compound; symmetry; case; theory; result
V₂Mn₃Au; P6₃/mmc; -; MACE-MPA-0 (machine-learned potential); "Hill shear modulus 23.02 GPa; Young's modulus E in the Hill approximation 65.97 GPa; elastic stiffness constant C11 208.4 GPa; elastic stiffness constant C12 168.6 GPa; elastic stiffness constant C13 119.9 GPa; elastic stiffness constant C33 236.2 GPa"
Pd4CoNi; P4/nmm; -; PET-OMat-S (machine-learned potential); "Hill shear modulus 64.07 GPa; Young's modulus E in the Hill approximation 169.8 GPa; elastic stiffness constant C11 258.6 GPa; elastic stiffness constant C12 90.37 GPa; elastic stiffness constant C13 138.2 GPa; elastic stiffness constant C33 205.3 GPa"
Ru₅NiIr₅Co; Imm2; -; PET-OMat-S (machine-learned potential); "Hill shear modulus 177.1 GPa; Young's modulus E in the Hill approximation 438.3 GPa; ω_max(Γ) of the simulation cell 234.3 1/cm; ΔE_mix vs. Immm Ru₅Ir₆Co and Immm Ru₅Ni₆Co 10.09 meV atom⁻¹; νH 0.238; polycrystalline longitudinal sound velocity 5.666 km s⁻¹"
TiGeO₄; Cmmm; -; DFT-r2SCAN; "Hill shear modulus 132.8 GPa; Young's modulus E in the Hill approximation 336.4 GPa; transverse sound velocity vt of the polycrystalline aggregate 5.081 km s⁻¹; Debye temperature ΘD from the average sound velocity 782.9 K"
yttrium(III) selenide; C2/m; -; PET-OMAD-S (machine-learned potential); "Hill shear modulus 26.27 GPa; Young's modulus E in the Hill approximation 64.04 GPa; νH 0.219; polycrystalline longitudinal sound velocity 3.829 km s⁻¹; transverse sound velocity vt of the polycrystalline aggregate 2.296 km s⁻¹; Debye temperature ΘD from the average sound velocity 250.1 K"
NiZnAs; F4̄3m; -; PET-OMat-S (machine-learned potential); "Hill shear modulus 32.61 GPa; Young's modulus E in the Hill approximation 89.04 GPa; elastic stiffness constant C11 142.8 GPa; elastic stiffness constant C12 93.69 GPa; elastic stiffness constant C44 39.43 GPa; νH 0.365"
cesium auride oxide; Pm3̄m; -; DFT-PBEsol; "Hill shear modulus 6.81 GPa; Young's modulus E in the Hill approximation 17.86 GPa; elastic stiffness constant C11 26.75 GPa; elastic stiffness constant C12 10.20 GPa; elastic stiffness constant C44 5.98 GPa; νH 0.311"
Ca₂Ag₂CuNi₇; Pm; -; SevenNet-0 (machine-learned potential); "Hill shear modulus 40.18 GPa; Young's modulus E in the Hill approximation 107.4 GPa; ω_max(Γ) of the simulation cell 261.8 1/cm; ΔE_mix vs. F4̄3m CaAgCu₄ and F4̄3m CaAgNi₄ -0.891 meV atom⁻¹; νH 0.337; polycrystalline longitudinal sound velocity 4.692 km s⁻¹"
MnAg₂; C2/m; -; SevenNet-0 (machine-learned potential); "Hill shear modulus 20.29 GPa; Young's modulus E in the Hill approximation 56.80 GPa; νH 0.400; polycrystalline longitudinal sound velocity 3.710 km s⁻¹; transverse sound velocity vt of the polycrystalline aggregate 1.517 km s⁻¹; Debye temperature ΘD from the average sound velocity 198.8 K"
V₂TiSiC₄; P3m1; -; PET-OMAD-S (machine-learned potential); "Hill shear modulus 75.49 GPa; Young's modulus E in the Hill approximation 200.5 GPa; elastic stiffness constant C11 305.4 GPa; elastic stiffness constant C12 134.6 GPa; elastic stiffness constant C13 140.4 GPa; elastic stiffness constant C33 306.0 GPa"
CsKGe2As2; P3m1; -; PET-OMat-S+D3(BJ) (machine-learned potential); "Hill shear modulus 18.76 GPa; Young's modulus E in the Hill approximation 46.47 GPa; elastic stiffness constant C11 51.74 GPa; elastic stiffness constant C12 19.25 GPa; elastic stiffness constant C13 17.11 GPa; elastic stiffness constant C33 56.02 GPa"
Ag₃TeSe₄; Pmn2₁; -; MACE-MPA-0 (machine-learned potential); "Hill shear modulus 5.56 GPa; Young's modulus E in the Hill approximation 15.68 GPa; νH 0.410; polycrystalline longitudinal sound velocity 2.576 km s⁻¹; transverse sound velocity vt of the polycrystalline aggregate 1.005 km s⁻¹; Debye temperature ΘD from the average sound velocity 110.5 K"
L12 Ni₃Pd; -; -; EAM (force field); "Hill shear modulus 62.56 GPa; Young's modulus E in the Hill approximation 165.7 GPa; elastic stiffness constant C11 203.9 GPa; elastic stiffness constant C12 133.5 GPa; elastic stiffness constant C44 91.90 GPa; νH 0.324"
MgSn₂PbTe₄; P2/m; constrained to the MgSn₂CdTe₄ lattice; PET-MAD-S 1.6 (machine-learned potential); "Hill shear modulus 25.43 GPa; Young's modulus E in the Hill approximation 65.44 GPa; νH 0.287; polycrystalline longitudinal sound velocity 3.537 km s⁻¹; transverse sound velocity vt of the polycrystalline aggregate 1.934 km s⁻¹; Debye temperature ΘD from the average sound velocity 206.9 K"
Rh₃Co₁₃; Cmm2; -; MACE-MPA-0 (machine-learned potential); "Hill shear modulus 91.92 GPa; Young's modulus E in the Hill approximation 240.0 GPa; νH 0.306; polycrystalline longitudinal sound velocity 5.856 km s⁻¹; transverse sound velocity vt of the polycrystalline aggregate 3.099 km s⁻¹; Debye temperature ΘD from the average sound velocity 454.9 K"
Cs₂NiF₄; I4/mmm; -; DFT-PBEsol; "Hill shear modulus 16.35 GPa; Young's modulus E in the Hill approximation 42.49 GPa; ω_max(Γ) of the simulation cell 404.6 1/cm; maximum site-projected spin moment 1.566 μB; νH 0.299; polycrystalline longitudinal sound velocity 3.287 km s⁻¹"
K2Mg2PSb; P4mm; -; PET-OMat-S (machine-learned potential); "Hill shear modulus 16.76 GPa; Young's modulus E in the Hill approximation 40.86 GPa; elastic stiffness constant C11 58.54 GPa; elastic stiffness constant C12 7.01 GPa; elastic stiffness constant C13 13.54 GPa; elastic stiffness constant C33 35.95 GPa"
InAuSn; I4/mmm; -; MACE-MPA-0 (machine-learned potential); "Hill shear modulus 5.99 GPa; Young's modulus E in the Hill approximation 17.34 GPa; elastic stiffness constant C11 63.15 GPa; elastic stiffness constant C12 53.67 GPa; elastic stiffness constant C13 45.48 GPa; elastic stiffness constant C33 83.21 GPa"
HfTi2O6; C2/m; -; SevenNet-l3i5 (machine-learned potential); "Hill shear modulus 62.36 GPa; Young's modulus E in the Hill approximation 163.1 GPa; νH 0.307; polycrystalline longitudinal sound velocity 6.185 km s⁻¹; transverse sound velocity vt of the polycrystalline aggregate 3.261 km s⁻¹; Debye temperature ΘD from the average sound velocity 478.8 K"
ZrTi₂TaGe₂; P4mm; -; PET-MAD-S 1.6 (machine-learned potential); "Hill shear modulus 37.44 GPa; Young's modulus E in the Hill approximation 102.5 GPa; elastic stiffness constant C11 149.5 GPa; elastic stiffness constant C12 140.7 GPa; elastic stiffness constant C13 88.46 GPa; elastic stiffness constant C33 250.9 GPa"
ordered Ga₀.₆₂₅Al₀.₃₇₅P; Amm2; -; PET-OMAD-S (machine-learned potential); "Hill shear modulus 43.81 GPa; Young's modulus E in the Hill approximation 111.1 GPa; νH 0.268; empirically predicted hardness HV 6.615 GPa; polycrystalline longitudinal sound velocity 6.312 km s⁻¹; transverse sound velocity vt of the polycrystalline aggregate 3.551 km s⁻¹"
ordered Cs₀.₅Rb₀.₅F; P4/mmm; -; PET-MAD-S 1.6+D3(BJ) (machine-learned potential); "Hill shear modulus 12.38 GPa; Young's modulus E in the Hill approximation 33.22 GPa; elastic stiffness constant C11 89.76 GPa; elastic stiffness constant C12 7.16 GPa; elastic stiffness constant C13 8.21 GPa; elastic stiffness constant C33 87.12 GPa"
Ca₃SnSe₄; P4/mmm; -; vdW-DF-cx; "Hill shear modulus 31.85 GPa; Young's modulus E in the Hill approximation 79.29 GPa; elastic stiffness constant C11 95.96 GPa; elastic stiffness constant C12 44.87 GPa; elastic stiffness constant C13 15.57 GPa"
Ba₄SnSiSe₈; Pm; -; DFT-PBEsol; "Hill shear modulus 12.33 GPa; Young's modulus E in the Hill approximation 32.40 GPa; νH 0.314; polycrystalline longitudinal sound velocity 2.971 km s⁻¹; transverse sound velocity vt of the polycrystalline aggregate 1.548 km s⁻¹"